Calculated properties

According to r2SCAN meta-GGA, LaBeSbO₅ (space group C2/c, No. 15) has a cell volume (Z = 4) of 388.8 Å³ and a volume per atom of 12.15 Å³. At the r2SCAN+rVV10 level, AgHg₂AlO₄ (space group I4̄2m, No. 121) shows a unit-cell volume of 236.1 Å³ and a number of atoms in the cell of 16. At the DFT (PBE) level, Cd2STe (space group P3m1) shows a conventional cell volume of 123.9 Å³, a number of formula units Z of 1 and a volume per atom of 30.97 Å³. At the r2SCAN+rVV10 level, Ca₂CdN₂ (space group I4/mmm, No. 139) shows a cell volume (Z = 2) of 169.3 Å³. According to r2SCAN meta-GGA, ZrPtAu (space group Cmcm, No. 63) has a volume of the conventional unit cell (Z = 4) of 216.6 Å³. According to PET-OMat-S (machine-learned potential), PtCoGeSi (space group P4mm) has a cell volume V of 55.59 Å³, a number of formula units Z of 1 and a volume per atom of 13.90 Å³. At the r2SCAN meta-GGA level, Sr2In2O5 (space group P4/mmm) shows a volume of the unit cell (9 atoms) of 137.1 Å³. At the r2SCAN meta-GGA level, HeLu₂Hf₂O₇ (space group Fd3̄m, No. 227) shows a conventional cell volume (96 atoms) of 1130 Å³. At the GAM level, CdHg₂Te₂Se (space group Cmc2₁, No. 36) shows a volume of the unit cell of 884.4 Å³, a number of atoms in the cell of 24 and a volume per atom of 36.85 Å³. According to r2SCAN meta-GGA, Zr2IrAl3 (space group P63/mmc) has a volume of the unit cell of 204.4 Å³, a number of atoms in the cell of 12 and a volume per atom of 17.03 Å³. According to r2SCAN meta-GGA, SrNi₂Ge (space group R3̄m, No. 166) has a unit-cell volume (hexagonal axes) of 228.4 Å³ and a number of atoms in the cell of 12. At the r2SCAN meta-GGA level, PbSO3 (space group P21/m) shows a unit cell volume (Z = 2) of 147.3 Å³.